* perovskite CaRuO3: DFT-HSE06 calculated single-spin-channel band gap 2.80 eV